Formula	Space group	Method	Result
WIrPt	Imm2	r²SCAN	W 5d partial density of states at the Fermi level per eV per W atom 0.61; Ir 5d partial density of states at the Fermi level per eV per Ir atom 0.46; Pt 5d partial density of states at the Fermi level per eV per Pt atom 0.33
La8Sb4Te3	C2/m, monoclinic	r²SCAN+rVV10	La 5d partial density of states at the Fermi level per eV per La atom 0.79; La 4f partial density of states at the Fermi level per eV per La atom 0.10; Sb 5s partial density of states at the Fermi level per eV per Sb atom 0.003; Sb 5p partial density of states at the Fermi level per eV per Sb atom 0.079; Te 5s partial density of states at the Fermi level per eV per Te atom 0.002; Te 5p partial density of states at the Fermi level per eV per Te atom 0.062
Ti2Ir2PdCuAl2	P-4m2, tetragonal	r²SCAN	Ti 3d partial density of states at the Fermi level per eV per Ti atom 1.16; Ir 5d partial density of states at the Fermi level per eV per Ir atom 0.43; Pd 4d partial density of states at the Fermi level per eV per Pd atom 0.48; Cu 3d partial density of states at the Fermi level per eV per Cu atom 0.28; Al 3p partial density of states at the Fermi level per eV per Al atom 0.37
Sc3Ru2RhAl3	P-62m	r²SCAN	Sc 3d partial density of states at the Fermi level per eV per Sc atom 0.70; Ru 4d partial density of states at the Fermi level per eV per Ru atom 0.71; Rh 4d partial density of states at the Fermi level per eV per Rh atom 0.34; Al 3p partial density of states at the Fermi level per eV per Al atom 0.59
La6TaO12	R-3	r²SCAN	La 5d partial density of states at the Fermi level per eV per La atom 0.037; La 4f partial density of states at the Fermi level per eV per La atom 0.083; Ta 5d partial density of states at the Fermi level per eV per Ta atom 0.009; O 2p partial density of states at the Fermi level per eV per O atom 0.73
YMg2GeN	P4/mmm, tetragonal	r²SCAN	Y 4d partial density of states at the Fermi level per eV per Y atom 0.038; Ge 4s partial density of states at the Fermi level per eV per Ge atom 0.003; Ge 4p partial density of states at the Fermi level per eV per Ge atom 0.11; N 2p partial density of states at the Fermi level per eV per N atom 0.005
MnAs2	C2/m, monoclinic	r²SCAN	Mn 3d partial density of states at the Fermi level per eV per Mn atom 0.47; As 4s partial density of states at the Fermi level per eV per As atom 0.021; As 4p partial density of states at the Fermi level per eV per As atom 0.24
Sc2MgNb	P4/mmm	r²SCAN	Sc 3d partial density of states at the Fermi level per eV per Sc atom 1.15; Nb 4d partial density of states at the Fermi level per eV per Nb atom 1.10
Nb3Cr8Al	P3m1, trigonal	r²SCAN	Nb 4d partial density of states at the Fermi level per eV per Nb atom 0.34; Cr 3d partial density of states at the Fermi level per eV per Cr atom 0.63; Al 3p partial density of states at the Fermi level per eV per Al atom 0.070
Pt13B2	P-1, triclinic	r²SCAN	Pt 5d partial density of states at the Fermi level per eV per Pt atom 0.55; B 2p partial density of states at the Fermi level per eV per B atom 0.14
TiCoRuZn	F-43m, cubic	r²SCAN	Ti 3d partial density of states at the Fermi level per eV per Ti atom 0.87; Co 3d partial density of states at the Fermi level per eV per Co atom 1.08; Ru 4d partial density of states at the Fermi level per eV per Ru atom 0.70; Zn 3d partial density of states at the Fermi level per eV per Zn atom 0.032
Pr6Fe13Zn	I4/mcm	r²SCAN	Pr 5d partial density of states at the Fermi level per eV per Pr atom 1.07; Fe 3d partial density of states at the Fermi level per eV per Fe atom 0.58; Zn 3d partial density of states at the Fermi level per eV per Zn atom 0.010
Pt12AgGa3	P4/mmm	r²SCAN	Pt 5d partial density of states at the Fermi level per eV per Pt atom 0.97; Ag 4d partial density of states at the Fermi level per eV per Ag atom 0.29; Ga 4s partial density of states at the Fermi level per eV per Ga atom 0.18; Ga 4p partial density of states at the Fermi level per eV per Ga atom 0.11
DyNiC2	Amm2, orthorhombic	r²SCAN	Dy 5d partial density of states at the Fermi level per eV per Dy atom 0.42; Ni 3d partial density of states at the Fermi level per eV per Ni atom 0.29; C 2p partial density of states at the Fermi level per eV per C atom 0.14
TiNb3Mn4	P4/mmm	r²SCAN	Ti 3d partial density of states at the Fermi level per eV per Ti atom 0.18; Nb 4d partial density of states at the Fermi level per eV per Nb atom 0.16; Mn 3d partial density of states at the Fermi level per eV per Mn atom 0.63
Ca2Zn5Ge3	P-4m2, tetragonal	r²SCAN	Ca 3d partial density of states at the Fermi level per eV per Ca atom 0.37; Zn 3d partial density of states at the Fermi level per eV per Zn atom 0.008; Ge 4s partial density of states at the Fermi level per eV per Ge atom 0.067; Ge 4p partial density of states at the Fermi level per eV per Ge atom 0.30